First-principles data

Formula & Symmetry & Case & Theory & Result & measured \\
\hline
hcp hafnium & - & at 4 gigapascals & PBEsol & computed VBM–CBM gap 0.0 eV & Hf (hcp, P63/mmc) at ambient pressure: band gap 0 eV (a metal, no gap) \\
As1 Na1 Sn1 & P6$_3$mc & - & rev-vdW-DF2 & mass per unit volume 4.36 g/cm^3; E$_{hull}$ (compound itself excluded from the hull) -34 meV/atom & - \\